Computed values

Task: estimate the r²SCAN+rVV10 result for Ba₄In₆Bi₇ [Im-3m].
Answer: volume of the unit cell (Z = 2) 1135 Å³

Q: What does PBE give for rock salt lutetium monosulfide [Fm-3m]?
A: The unit cell volume is 156.1 Å³ and the number of atoms in the cell is 8.

Q: What does r2SCAN give for Ga₂Si₂O₇ [P-1]?
A: The cell volume V is 120.9 Å³ and the number of atoms in the cell is 11.

Task: estimate the PBEsol result for Ca₂Cu₂Si [C2/c].
Answer: volume of the conventional unit cell 380.6 Å³ and number of formula units Z 4